DFT results

tetragonal LiWOF4 [P4/n] / r2SCAN+U, from the elastic constants / longitudinal sound speed of a polycrystal 3.19 km/s / shear sound speed of a polycrystal 1.89 km/s / Debye temperature from the elastic constants 255 K
gamma-WO3 / r2SCAN+U, from the elastic constants / longitudinal sound speed of a polycrystal 3.82 km/s / shear sound speed of a polycrystal 2.59 km/s / Debye temperature from the elastic constants 351 K; vs experiment: WO3 (phase not stated): Debye temperature 380 K (1 to 55 K, calorimetric, heat capacity)